HfTiB4 (space group P6/mmm) by r2SCAN => unit cell volume 55.20 Å³, number of formula units Z 1, volume per atom 9.200 Å³
Pr24Mg7Mo (space group P4/mmm) by PBEsol => unit cell volume 974.7 Å³, number of atoms in the cell 32
GaAlAs2 (space group Pmc21) by SevenNet-l3i5 (machine-learned potential) => unit cell volume (8 atoms) 190.0 Å³
B3ON2F (space group P1) by r2SCAN+rVV10 => unit cell volume (Z = 2) 137.5 Å³
Li2Ca2SbBi (space group P-6m2) by SG4 => unit cell volume 147.1 Å³, number of formula units Z 1
Mg2BeCdS4 (space group R3m) by PET-OMat-S (machine-learned potential) => unit cell volume (hexagonal axes) 1037 Å³, number of formula units Z 6, volume per atom 21.59 Å³
ullmannite-type IrSbSe (space group P213) by PBEsol => unit cell volume (Z = 4) 236.7 Å³, volume per atom 19.73 Å³
V2Fe3CoGa2 (space group R3m) by MACE-MPA-0 (machine-learned potential) => unit cell volume (hexagonal axes, 24 atoms) 285.4 Å³